DFT results

r²SCAN+SOC predicts that SrMg2Rh (space group R3m) has a mean atomic volume of 26.0 Å³ per atom.
r2SCAN meta-GGA predicts that Hf3Rh6Zn2Ga (space group Immm) has a mean atomic volume of 15.2 Å³ per atom.